Calculated properties

[PBEsol] PbSnO3 (Pm-3m, No. 221), constrained to the PbTiO3 lattice: directionally averaged hole effective mass (harmonic mean) = 0.592 m_0
[LDA] Al5As3Sb2 (R3m, No. 160): directionally averaged hole effective mass (harmonic mean) = 0.208 m_0
[vdW-DF-cx] NaGaH4 (F-43m, No. 216): directionally averaged hole effective mass (harmonic mean) = 0.785 m_0
[PBEsol] KFeSe2 (C2/c, No. 15) (remark: doubtful: the gap is so narrow that the bands may be inverted): directionally averaged hole effective mass (harmonic mean) = 0.947 m_0
[PBEsol] BaTa2Se2S4 (Cm, No. 8), pressure: 0.5 GPa: directionally averaged hole effective mass (harmonic mean) = 0.421 m_0
[PBEsol] KBrCl6 (C2/m) (remark: doubtful): directionally averaged hole effective mass (harmonic mean) = 1.104 m_0
[GLLB-SC] Cd2STe (I-42d, No. 122): directionally averaged hole effective mass (harmonic mean) = 0.295 m_0
[PBEsol] SrGaTaO5 (C2/c, No. 15), +1.5% strain along [010], no Poisson relaxation: directionally averaged hole effective mass (harmonic mean) = 2.445 m_0, ΔE vs. the undeformed cell = 2.085 meV atom⁻¹, tension-positive uniaxial stress = 3.616 GPa
[PBEsol] K2ZrTiO6 (Cm, No. 8), -0.8% [100] uniaxial strain (remark: doubtful): directionally averaged hole effective mass (harmonic mean) = 4.167 m_0
[PBEsol] Cs4Ca4AsPSb2 (Aem2), at 4.5 GPa (remark: doubtful): directionally averaged hole effective mass (harmonic mean) = 1.084 m_0
[MVS] RbAu2PSe4 (I222, No. 23), +2.25% isotropic strain within the (001) plane: directionally averaged hole effective mass (harmonic mean) = 0.723 m_0
[r2SCAN] SrZnCdF6 (P312, No. 149) (remark: doubtful): directionally averaged hole effective mass (harmonic mean) = 4.571 m_0
[PBEsol] Rb2InH5 (I4mm, No. 107): directionally averaged hole effective mass (harmonic mean) = 0.925 m_0
[r²SCAN+rVV10] SrBa2Br5Cl (Cm) (remark: doubtful): directionally averaged hole effective mass (harmonic mean) = 0.946 m_0
[PBEsol+D4] Na2ZnSiSe4 (I-42m, No. 121): directionally averaged hole effective mass (harmonic mean) = 0.829 m_0, Hill-averaged shear modulus G_H = 17.74 GPa, polycrystalline Young's modulus (Hill) = 45.49 GPa, elastic modulus C11 = 47.30 GPa, elastic modulus C12 = 31.47 GPa
[PBEsol] Ba4CdO5 (I4/m, No. 87), constrained to the Ba4SrO5 lattice (remark: doubtful): directionally averaged hole effective mass (harmonic mean) = 1.056 m_0
[r2SCAN] Pb4AtI7 (Cm, No. 8): directionally averaged hole effective mass (harmonic mean) = 0.884 m_0
[TASK] AgPN2 (I-42d, No. 122): directionally averaged hole effective mass (harmonic mean) = 1.190 m_0
[PBEsol] ScInGaAl2N5 (C2221) (remark: doubtful: it relaxed to a cell whose proportions differ from the given one's by over 8%): directionally averaged hole effective mass (harmonic mean) = 1.975 m_0, ΔH_mix relative to In2GaAl2N5 (I-4m2) and Sc2GaAl2N5 (I-4m2) = -7.924 meV atom⁻¹
[r²SCAN+D3(BJ)] CO2 (P42/mnm, No. 136), pressure: 4 GPa (remark: doubtful: two programs disagree under rVV10): directionally averaged hole effective mass (harmonic mean) = 2.127 m_0
[LDA] InSiTe3, sheet, -3% biaxial strain in its plane: directionally averaged hole effective mass (harmonic mean) = 0.228 m_0, ΔE vs. the undeformed cell = 19.47 meV atom⁻¹, mean normal membrane stress (tension positive) = -2.536 N/m
[PBEsol] Al2SSe2 (Imm2, No. 44): directionally averaged hole effective mass (harmonic mean) = 1.156 m_0, Hill-averaged shear modulus G_H = 20.19 GPa, polycrystalline Young's modulus (Hill) = 49.73 GPa, ν (Hill average) = 0.231, longitudinal wave velocity of the polycrystalline aggregate = 4.107 km s⁻¹
[PBEsol] BaPbCa2SbBiS (I4mm): directionally averaged hole effective mass (harmonic mean) = 0.264 m_0, Γ-point frequency of the computational cell's topmost phonon branch = 372.9 1/cm
[r2SCAN] CuInHf2O6 (R3, No. 146) (remark: doubtful): directionally averaged hole effective mass (harmonic mean) = 4.714 m_0